## Hf6C5O in C2/m
r2SCAN results
Hf 5d contribution to N(E_F) in states per eV per Hf atom: 0.26
C 2p contribution to N(E_F) in states per eV per C atom: 0.10
O 2p contribution to N(E_F) in states per eV per O atom: 0.076

## Y2Pt4SnSi3 in P-4m2
r2SCAN results
Y 4d contribution to N(E_F) in states per eV per Y atom: 0.74
Pt 5d contribution to N(E_F) in states per eV per Pt atom: 0.37
Sn 5s contribution to N(E_F) in states per eV per Sn atom: 0.091
Sn 5p contribution to N(E_F) in states per eV per Sn atom: 0.23
Si 3p contribution to N(E_F) in states per eV per Si atom: 0.38

## SrLa2AlN in P4/mmm, no. 123
r2SCAN+rVV10 results
Sr 4d contribution to N(E_F) in states per eV per Sr atom: 0.35
La 5d contribution to N(E_F) in states per eV per La atom: 0.60
La 4f contribution to N(E_F) in states per eV per La atom: 0.046
Al 3p contribution to N(E_F) in states per eV per Al atom: 0.89
N 2p contribution to N(E_F) in states per eV per N atom: 0.030

## Rh3Bi12Cl2 in Fddd, no. 70
r2SCAN+rVV10 results
Rh 4d contribution to N(E_F) in states per eV per Rh atom: 0.094
Bi 6s contribution to N(E_F) in states per eV per Bi atom: 0.006
Bi 6p contribution to N(E_F) in states per eV per Bi atom: 0.083
Cl 3p contribution to N(E_F) in states per eV per Cl atom: 0.013

## Fe6Pd5Au in Immm
r2SCAN results
Fe 3d contribution to N(E_F) in states per eV per Fe atom: 0.73
Pd 4d contribution to N(E_F) in states per eV per Pd atom: 0.20
Au 5d contribution to N(E_F) in states per eV per Au atom: 0.11

## Ti3Cr2Si3 in P63/mcm, no. 193
r2SCAN results
Ti 3d contribution to N(E_F) in states per eV per Ti atom: 0.78
Cr 3d contribution to N(E_F) in states per eV per Cr atom: 0.90
Si 3p contribution to N(E_F) in states per eV per Si atom: 0.071

## ScAgAu2 in Pmmn, no. 59
r2SCAN results
Sc 3d contribution to N(E_F) in states per eV per Sc atom: 0.87
Ag 4d contribution to N(E_F) in states per eV per Ag atom: 0.038
Au 5d contribution to N(E_F) in states per eV per Au atom: 0.064

## Cs4KMn3Br12 in Im-3m
r2SCAN+U+rVV10 results
Mn 3d contribution to N(E_F) in states per eV per Mn atom: 0.53
Br 4p contribution to N(E_F) in states per eV per Br atom: 0.39

## Hf3Au2In3 in P-62m
r2SCAN results
Hf 5d contribution to N(E_F) in states per eV per Hf atom: 1.04
Au 5d contribution to N(E_F) in states per eV per Au atom: 0.16
In 5s contribution to N(E_F) in states per eV per In atom: 0.029
In 5p contribution to N(E_F) in states per eV per In atom: 0.19

## CaPd2B in P6222, no. 180
r2SCAN results
Ca 3d contribution to N(E_F) in states per eV per Ca atom: 0.38
Pd 4d contribution to N(E_F) in states per eV per Pd atom: 0.25
B 2p contribution to N(E_F) in states per eV per B atom: 0.64

## Ni5Ge3 in Cmmm, no. 65
r2SCAN results
Ni 3d contribution to N(E_F) in states per eV per Ni atom: 0.50
Ge 4s contribution to N(E_F) in states per eV per Ge atom: 0.060
Ge 4p contribution to N(E_F) in states per eV per Ge atom: 0.24

## Cu2ZnTe3 in Cc, no. 9
r2SCAN+rVV10 results
Cu 3d contribution to N(E_F) in states per eV per Cu atom: 0.44
Zn 3d contribution to N(E_F) in states per eV per Zn atom: 0.023
Te 5s contribution to N(E_F) in states per eV per Te atom: 0.011
Te 5p contribution to N(E_F) in states per eV per Te atom: 0.86

## ScPd9Sb2 in P4/mmm
r2SCAN results
Sc 3d contribution to N(E_F) in states per eV per Sc atom: 0.22
Pd 4d contribution to N(E_F) in states per eV per Pd atom: 0.25
Sb 5s contribution to N(E_F) in states per eV per Sb atom: 0.019
Sb 5p contribution to N(E_F) in states per eV per Sb atom: 0.59

## Sc3Mg3Zn2 in R3m
r2SCAN results
Sc 3d contribution to N(E_F) in states per eV per Sc atom: 1.23
Zn 3d contribution to N(E_F) in states per eV per Zn atom: 0.018

## Ca2Pt3AgGe4 in P-4m2, no. 115
r2SCAN results
Ca 3d contribution to N(E_F) in states per eV per Ca atom: 0.33
Pt 5d contribution to N(E_F) in states per eV per Pt atom: 0.28
Ag 4d contribution to N(E_F) in states per eV per Ag atom: 0.10
Ge 4s contribution to N(E_F) in states per eV per Ge atom: 0.043
Ge 4p contribution to N(E_F) in states per eV per Ge atom: 0.44

## HfTi2Ni2Pd2As4 in Pm, no. 6
r2SCAN results
Hf 5d contribution to N(E_F) in states per eV per Hf atom: 0.20
Ti 3d contribution to N(E_F) in states per eV per Ti atom: 0.38
Ni 3d contribution to N(E_F) in states per eV per Ni atom: 0.16
Pd 4d contribution to N(E_F) in states per eV per Pd atom: 0.080
As 4s contribution to N(E_F) in states per eV per As atom: 0.004
As 4p contribution to N(E_F) in states per eV per As atom: 0.071

## Ti8MoBi2 in C2/m, no. 12
r2SCAN results
Ti 3d contribution to N(E_F) in states per eV per Ti atom: 0.69
Mo 4d contribution to N(E_F) in states per eV per Mo atom: 0.26
Bi 6s contribution to N(E_F) in states per eV per Bi atom: 0.011
Bi 6p contribution to N(E_F) in states per eV per Bi atom: 0.083

## Ni8PdP2 in P-1
r2SCAN results
Ni 3d contribution to N(E_F) in states per eV per Ni atom: 0.89
Pd 4d contribution to N(E_F) in states per eV per Pd atom: 0.86
P 3p contribution to N(E_F) in states per eV per P atom: 0.28

## Zr2CoIr3Si4 in P-4m2
r2SCAN results
Zr 4d contribution to N(E_F) in states per eV per Zr atom: 0.77
Co 3d contribution to N(E_F) in states per eV per Co atom: 0.50
Ir 5d contribution to N(E_F) in states per eV per Ir atom: 0.34
Si 3p contribution to N(E_F) in states per eV per Si atom: 0.21

## Ti2Co2Sn in Cmmm, no. 65
r2SCAN results
Ti 3d contribution to N(E_F) in states per eV per Ti atom: 0.69
Co 3d contribution to N(E_F) in states per eV per Co atom: 0.41
Sn 5s contribution to N(E_F) in states per eV per Sn atom: 0.054
Sn 5p contribution to N(E_F) in states per eV per Sn atom: 0.32

## Ca2LaZn4 in Immm, no. 71
r2SCAN results
Ca 3d contribution to N(E_F) in states per eV per Ca atom: 0.66
La 5d contribution to N(E_F) in states per eV per La atom: 1.44
La 4f contribution to N(E_F) in states per eV per La atom: 0.14
Zn 3d contribution to N(E_F) in states per eV per Zn atom: 0.007

## LaMgAg2 in Fm-3m, no. 225
r2SCAN results
La 5d contribution to N(E_F) in states per eV per La atom: 2.61
La 4f contribution to N(E_F) in states per eV per La atom: 0.15
Ag 4d contribution to N(E_F) in states per eV per Ag atom: 0.088

## Y5TiP6 in C2/m, no. 12
r2SCAN results
Y 4d contribution to N(E_F) in states per eV per Y atom: 0.21
Ti 3d contribution to N(E_F) in states per eV per Ti atom: 0.98
P 3p contribution to N(E_F) in states per eV per P atom: 0.075

## La5Sn2C2 in Pbam, no. 55
r2SCAN results
La 5d contribution to N(E_F) in states per eV per La atom: 0.36
La 4f contribution to N(E_F) in states per eV per La atom: 0.042
Sn 5s contribution to N(E_F) in states per eV per Sn atom: 0.002
Sn 5p contribution to N(E_F) in states per eV per Sn atom: 0.089
C 2p contribution to N(E_F) in states per eV per C atom: 0.084

## LaNi4Ir in Cmmm, no. 65
r2SCAN results
La 5d contribution to N(E_F) in states per eV per La atom: 0.21
La 4f contribution to N(E_F) in states per eV per La atom: 0.058
Ni 3d contribution to N(E_F) in states per eV per Ni atom: 0.78
Ir 5d contribution to N(E_F) in states per eV per Ir atom: 0.93

## Pd7Ag in Fm-3m, no. 225
r2SCAN results
Pd 4d contribution to N(E_F) in states per eV per Pd atom: 1.19
Ag 4d contribution to N(E_F) in states per eV per Ag atom: 0.10

## NbFe2B in Cmcm
r2SCAN results
Nb 4d contribution to N(E_F) in states per eV per Nb atom: 0.63
Fe 3d contribution to N(E_F) in states per eV per Fe atom: 0.79
B 2p contribution to N(E_F) in states per eV per B atom: 0.14

## Sr2PdIn2Sn4 in I4/mmm, no. 139
r2SCAN results
Sr 4d contribution to N(E_F) in states per eV per Sr atom: 0.34
Pd 4d contribution to N(E_F) in states per eV per Pd atom: 0.25
In 5s contribution to N(E_F) in states per eV per In atom: 0.097
In 5p contribution to N(E_F) in states per eV per In atom: 0.24
Sn 5s contribution to N(E_F) in states per eV per Sn atom: 0.075
Sn 5p contribution to N(E_F) in states per eV per Sn atom: 0.40

## ordered Zr0.25Ti0.75Ni3 in P4/mmm, no. 123
r2SCAN results
Zr 4d contribution to N(E_F) in states per eV per Zr atom: 0.12
Ti 3d contribution to N(E_F) in states per eV per Ti atom: 0.38
Ni 3d contribution to N(E_F) in states per eV per Ni atom: 0.077

## CuInZrTeSe2 in Cmcm, no. 63
r2SCAN+rVV10 results
Se 4p contribution to N(E_F) in states per eV per Se atom: 0.006

## PaHCl in R-3m, no. 166
r2SCAN+rVV10 results
Pa 6d contribution to N(E_F) in states per eV per Pa atom: 0.31
Pa 5f contribution to N(E_F) in states per eV per Pa atom: 1.47
H 1s contribution to N(E_F) in states per eV per H atom: 0.010
Cl 3p contribution to N(E_F) in states per eV per Cl atom: 0.029

## Ti2CoGa2 in I41/amd, no. 141
r2SCAN results
Ti 3d contribution to N(E_F) in states per eV per Ti atom: 0.82
Co 3d contribution to N(E_F) in states per eV per Co atom: 0.45
Ga 4s contribution to N(E_F) in states per eV per Ga atom: 0.007
Ga 4p contribution to N(E_F) in states per eV per Ga atom: 0.10